formula  case  method  remark  result
monoclinic zirconium(IV) oxide  diffusion of oxygen-site fluorine via oxygen vacancies, +3 charge state  HSE  The guest and the vacancy have formal charges of one sign, so they may repel, and be kept together only by the definition; this method missed its lab check  activation energy for migration in the (1 0 0) plane 1.33 eV
CdSiAs₂ (110) with a TaAs₂ (20-1) overlayer  -  r²SCAN+rVV10  this method failed a lab check: work of separation  interface separation energy 1.24 J/m²